According to DFT-r2SCAN, GeSi in No. 164 has a r2SCAN gap without the coupling of 0.40 eV. In experiments on Si0.5Ge0.5 (alloy, amorphous), the optical gap is 1.45 eV (film, hydrogenated a-Si,Ge:H, about 50 at.% Ge, glow discharge, Tauc plot).

At the DFT-r2SCAN level, SrFe$_2$Ga$_9$ in No. 191 shows a largest spin moment within a sphere of 1.27 μB.

According to a calculation of effective masses (r2SCAN on HSE06's structure, without spin-orbit coupling), Al4SiC4 in P63mc has a density-of-states mass of the electrons of 0.77 mₑ, a density-of-states mass of the holes of 5.26 mₑ, a mean hole mass of 2.43 mₑ, an electrons' least distance to the next band, among the states near their edge of 0.09 eV, an electron mass in the lightest direction of 0.30 mₑ and an electron mass in the heaviest direction of 0.50 mₑ.

At the r2SCAN+rVV10 with HSE06 band edges level, interstitial As in Ga2SbAs in I-42d (in the growth that favours it most) (remark: further charges may be stable) shows a formation energy with Fermi level at valence band top (charge +1) of 2.81 eV, a formation energy with Fermi level at valence band top (charge 0) of 3.40 eV and a formation energy with Fermi level at valence band top (charge -1) of 3.84 eV.